crystal; space group; method; E_form [eV atom⁻¹]
Ti2CoGe; Pmc21; DFT-PBEsol; -0.55